Q: What does rVV10 give for Au2CS3 (space group P21/m)?
A: The conventional cell volume (12 atoms) is 255.0 Å³ and the volume per atom is 21.25 Å³.

Q: What does r²SCAN+rVV10 give for Ag2SnTe2 (space group C2/c)?
A: The conventional cell volume (20 atoms) is 570.6 Å³ and the volume per atom is 28.53 Å³.

Q: What does vdW-DF3-opt2 give for orthorhombic SnSe (space group Pnma)?
A: The conventional cell volume is 216.2 Å³ and the number of formula units Z is 4.

Q: What does DFT (PBEsol) give for Mn4Rh4CuIr3Si4 (space group P-43m)?
A: The conventional cell volume is 206.6 Å³ and the number of formula units Z is 1.

Task: estimate the r2SCAN meta-GGA result for Y2TcRh5B2 (space group I4/mmm).
Answer: conventional cell volume 294.8 Å³ and number of atoms in the cell 20

Q: What does r²SCAN+rVV10 give for GeWTe3 (space group P1)?
A: The conventional cell volume (Z = 12) is 1637 Å³.

Task: estimate the PBE+U result for RbCoO2 (space group Pca21).
Answer: conventional cell volume 279.7 Å³ and number of formula units Z 4

Task: estimate the r²SCANh result for BaSrW2O2N4 (space group Pc).
Answer: conventional cell volume 274.2 Å³, number of formula units Z 2 and volume per atom 13.71 Å³

Q: What does DFT (PBEsol) give for Bi2Pd (space group Fm-3m)?
A: The conventional cell volume (Z = 4) is 307.1 Å³ and the volume per atom is 25.59 Å³.

Q: What does r2SCAN meta-GGA give for MgPtAl3 (space group P21/m)?
A: The conventional cell volume (10 atoms) is 176.7 Å³.

Task: estimate the mBEEF result for Sr2MgH6 (space group P-3m1).
Answer: conventional cell volume (Z = 1) 113.5 Å³

Task: estimate the MACE-MPA-0 (machine-learned potential) result for Sc4GeO8 (space group C2/m).
Answer: conventional cell volume 320.4 Å³ and number of atoms in the cell 26

Task: estimate the HSE06 hybrid DFT result for NaSbTi2O6 (space group C2/m).
Answer: conventional cell volume (Z = 2) 294.5 Å³

Q: What does r²SCAN+U give for Ba3Fe2O6 (space group P21/c)?
A: The conventional cell volume is 443.1 Å³ and the number of formula units Z is 2.

Task: estimate the r²SCAN+SOC result for HfZr3Ta4N4 (space group I4mm).
Answer: conventional cell volume 344.7 Å³ and number of formula units Z 2

Q: What does r²SCAN+D3 give for Cs2Hg6S7 (space group P42nm)?
A: The conventional cell volume (Z = 2) is 822.9 Å³.

Task: estimate the MACE-MPA-0 (machine-learned potential) result for ErTlSeTe (space group R3m).
Answer: conventional cell volume (hexagonal axes, 12 atoms) 383.8 Å³

Task: estimate the DFT-LDA result for wurtzite MgSe (space group P63mc).
Answer: conventional cell volume 104.1 Å³ and number of formula units Z 2

Task: estimate the r²SCAN+rVV10 result for Lu2Ni2Pb (space group I41/amd).
Answer: conventional cell volume (Z = 4) 385.8 Å³ and volume per atom 19.29 Å³

Q: What does PBEsol+D3 give for K2HOCl (space group P21/m)?
A: The conventional cell volume (10 atoms) is 198.6 Å³ and the volume per atom is 19.86 Å³.

Q: What does DFT (PBEsol) give for InGaS3 (space group R32)?
A: The conventional cell volume (hexagonal axes) is 597.5 Å³ and the number of formula units Z is 6.

Q: What does DFT (PBEsol) give for CdHgZnS3 (space group Imm2)?
A: The conventional cell volume is 276.4 Å³, the number of formula units Z is 2 and the volume per atom is 23.03 Å³.

Task: estimate the r²SCAN+rVV10 result for CsGeTaS5 (space group P-1).
Answer: conventional cell volume (16 atoms) 414.4 Å³

Q: What does r²SCAN+rVV10 give for SbN (space group Pmn21)?
A: The conventional cell volume is 75.28 Å³ and the number of atoms in the cell is 4.

Task: estimate the HSE06 hybrid DFT result for BaSrPtO3 (space group C2/m).
Answer: conventional cell volume 391.9 Å³ and number of atoms in the cell 24

Task: estimate the MS-B86bl result for KRbLaSbSe4 (space group P2/m).
Answer: conventional cell volume (8 atoms) 264.8 Å³

Q: What does MACE-MPA-0 (machine-learned potential) give for Cs2SbNbO6 (space group P4/mmm)?
A: The conventional cell volume (10 atoms) is 146.2 Å³ and the volume per atom is 14.62 Å³.

Task: estimate the PBE+D3 result for InNaO (space group P4/mmm).
Answer: conventional cell volume (Z = 1) 51.19 Å³

Q: What does PET-OMat-S (machine-learned potential) give for In3AlN2As2 (space group Cm)?
A: The conventional cell volume is 355.5 Å³ and the number of formula units Z is 2.

Q: What does r2SCAN meta-GGA give for VCoSi (space group F-43m)?
A: The conventional cell volume is 155.8 Å³ and the number of atoms in the cell is 12.

Q: What does HSE06 hybrid DFT give for AlTi15O32 (space group I-4m2)?
A: The conventional cell volume is 1077 Å³ and the number of atoms in the cell is 96.

Task: estimate the HSE12s result for LiScAuAl (space group F-43m).
Answer: conventional cell volume 263.1 Å³ and number of formula units Z 4